Calculated properties

Task: estimate the PBE+D3(BJ) result for monoclinic PtS2Se2Ti (C2/m).
Answer: unit cell volume 233.4 Å³ and number of atoms in the cell 12

Task: estimate the PBEsol result for Hf3ZrN4 (Cmmm).
Answer: unit cell volume (16 atoms) 184.1 Å³